With r²SCAN+rVV10, we obtain for K3CePu2Se6 [C2/m] a minimum Pu–Se interatomic distance of 2.94 angstrom, a minimum Ce–Se interatomic distance of 2.98 angstrom and a minimum K–Se interatomic distance of 3.28 angstrom.
Calculations on Cs2H3AsSeO8 [P-1] with r²SCAN yield a ΔE_hull of 4 meV atom⁻¹, a cohesive energy of the solid of 3.78 eV atom⁻¹ and a density of 3.59 g/cm³.
Calculations on ScZn11Ge [C2/m] with r²SCAN yield a principal EFG component Vzz at the Sc site of 1.45 ×10²¹ V/m², a ηQ(Sc) of 0.27, a magnitude of CQ(Sc) of 7.72 MHz, a highest-frequency Sc NQR line of 1.64 MHz, a principal EFG component Vzz at the Ge site of 2.14 ×10²¹ V/m² and a ηQ(Ge) of 0.54.
Calculations on SrZrP2O8 [C2/m] with MACE-MPA-0+D3(BJ) (machine-learned potential) (remark: without LO-TO splitting) yield a highest optical phonon frequency at Γ of 1146 cm^-1.
Calculations on LiMgZnAlS4 [I-4] with G₀W₀@r²SCAN (with r²SCAN's spin-orbit coupling added) yield a calculated lowest direct G₀W₀ quasiparticle gap including SOC of 5.35 eV and a calculated Eg,dir − Eg (G0W0+SOC) of 0.00 eV.
With r²SCAN+rVV10 shifted to the HSE06 gap, we obtain for K3Bi2PuS6 [C2/m] a refractive index n for 589 nm light polarised normal to (001) of 2.29, a refractive index na at 589 nm of 2.50 and a refractive index for 589 nm light polarised parallel to the b-axis of 2.51.
Calculations on a S vacancy (VS) in Na3Li3BeS4 [P6_3mc] with the study of a defect in DD-RSH-CAM (with r²SCAN's lattice and size correction) yield a DD-RSH-CAM donor ionisation energy E_CBM − ED of the anion vacancy of 1.87 eV and a deepest defect level from the nearest band edge (DD-RSH-CAM) of 2.70 eV.
Calculations on Se vacancy in Ag2CdSnSeS3 [Cm] (in the growth that favours it most) with r²SCAN+rVV10 with HSE06 band edges (remark: further charges may be stable) yield a formation energy E_f of the defect with charge +2 for a Fermi level at the top of the valence band of 2.07 eV, a formation energy E_f of the defect with charge +1 for a Fermi level at the top of the valence band of 1.66 eV and a formation energy E_f of the defect with charge 0 for a Fermi level at the top of the valence band of 1.56 eV.